Compound  Space group  Method  Unit cell volume (Z = 2) [Å³]
CdCu<sub>2</sub>SeSnTe<sub>3</sub>  Cm  SevenNet-0 (machine-learned potential)  474.6